r2SCAN with HSE06 band edges run on ZnSiAsP (I212121), oxygen incorporated on the arsenic sublattice (O_{As}) finished: no-phonon line energy for electron trapping by the defect in charge state 0 = 0.97 eV, relaxation energy E_rel (electron capture, initial charge 0) = 0.74 eV, ⟨ħω⟩ (e⁻ capture, initial q = 0) = 25 meV, S (Huang–Rhys, lower bound) for e⁻ capture at q = 0 = 29.8, classical barrier height Eb for radiationless electron capture at defect charge 0 = 0.02 eV
r2SCAN with HSE06 band edges run on Bi2MgO5 (Pbca), oxygen monovacancy (V_{O}), on the 8c site with fractional coordinates (0.03, 0.68, 0.69) (remark: further charges may be stable) finished: no-phonon line energy for hole trapping by the defect in charge state +1 = 0.93 eV, relaxation energy E_rel (hole capture, initial charge +1) = 0.66 eV, average vibrational quantum for hole capture by a center of charge +1 = 30 meV, lower limit of the Huang-Rhys parameter for hole capture at q = +1 = 21.9, classical hole capture barrier from the configuration coordinate diagram (initial charge +1) = 0.03 eV